{"compound": "{Ca8Lu4}[Hf8](Al12)O48:Ce phosphor", "method": "VASP (LDA)", "lattice parameter a of the host crystal [Å]": 12.242, "emitted photon energy [eV]": 2.878}